orthorhombic DyPd₂Si [Pnma]; DFT-r2SCAN (remark: 4f moments left out); magnetic moment: 0.00 μB per formula unit
trigonal Cs₂SiTeO₆ [P-31c]; r2SCAN+rVV10; magnetic moment: 0.00 μB/formula unit
olivine-type NaEuGeO₄; DFT-r2SCAN; net magnetic moment: 6.00 μB/formula unit
orthorhombic H₂MnOCl₂ [Pnma]; HSE12 (remark: other calculations of this phase find no net moment); total spin moment: 5.00 μB per formula unit
hexagonal Re₃Ir₄Cu [P-6m2]; DFT-r2SCAN; magnetic moment: 0.00 μB per formula unit
rhombohedral Ca₂TlN [R-3m]; DFT (LDA); net moment: 0.00 μB/formula unit
Nb2Mo2O11 [Pmn21]; DFT-r2SCAN; magnetic moment: 0.00 μB per formula unit
hexagonal TlBi [P-6m2]; r2SCAN+rVV10; total magnetic moment per formula unit: 0.00 μB
Ce3Pd3Bi4 [I-43d]; DFT-PBE; magnetic moment per formula unit: 0.00 μB
trigonal Cs₂Pt [P-3m1]; HSE06+D3; total spin moment: 0.00 μB/formula unit
trigonal TiMn₂O₆ [P-31m]; PBEsol+U (remark: not the ground state); net moment per formula unit: 6.00 μB
Li2Cr6AgO12 [P-3]; DFT-r2SCAN (remark: another spin order may be lower); total spin moment per formula unit: 14.99 μB
L12 Fe₃Pd; DFT-PBE; magnetic moment: 8.58 μB/formula unit
RaAcGaO4 [I4mm]; DFT-r2SCAN; net moment: 0.00 μB/formula unit
orthorhombic YGe₃ [Pmma]; DFT-r2SCAN; total magnetic moment: 0.00 μB per formula unit
hexagonal GdIr [P6₃/mmc]; DFT-r2SCAN (remark: another spin order may be lower); total magnetic moment: 7.03 μB per formula unit
tetragonal Cd₃P₂ [P4₂/nmc]; r2SCAN+rVV10; net magnetic moment: 0.00 μB per formula unit
AcPd2Sn2 [Fddd]; DFT-r2SCAN; net moment per formula unit: 0.00 μB
rhombohedral Lu₂Sc₃Cu₅Ge₅ [R3m]; DFT-r2SCAN; magnetic moment: 0.00 μB/formula unit
monoclinic Na₂PbPuCl₈ [P2/m]; r2SCAN+rVV10; net magnetic moment: 4.00 μB/formula unit
trigonal Na₂CdTeS [P3m1]; DFT-r2SCAN; net moment m per formula unit: 0.00 Bohr magnetons
tetragonal CsNi₂Te₂ [I4/mmm]; DFT-PBE; magnetic moment: 0.00 μB/formula unit
rhombohedral WNi₄ [R-3m]; AM05 (remark: another spin order may be lower); magnetic moment per formula unit: 1.59 μB
orthorhombic ZnAlCrS₄ [Imma]; DFT-HSE06 (remark: other calculations of this phase find no net moment); total spin moment: 3.00 μB/formula unit
rhombohedral BiCrO₃ [R32]; PBE+U (remark: another spin order may be lower); magnetic moment: 3.0 μB/formula unit
tetragonal Ni₂MnGa [I4/mmm]; r2SCAN+rVV10; total spin moment: 4.70 μB per formula unit
rhombohedral SbAsI₆ [R3]; r2SCAN+rVV10; net moment m per formula unit: 0.00 Bohr magnetons
orthorhombic Zr₂Si₃Te [Cmcm]; r2SCAN+rVV10; magnetic moment: 0.00 μB per formula unit
monoclinic NaSrCrO₄ [P2₁/m]; r2SCAN+U; total spin moment per formula unit: 1.00 μB
tetragonal VCr₂O₆ [P4₂/mnm]; DFT-r2SCAN; net magnetic moment: 5.00 μB per formula unit
PmCu2BS4 [Ama2]; DFT-r2SCAN (remark: 4f moments left out); total spin moment per formula unit: 0.00 μB
trigonal TiMn₂S₆ [P-3m1]; r2SCAN+rVV10; net magnetic moment: 5.99 μB per formula unit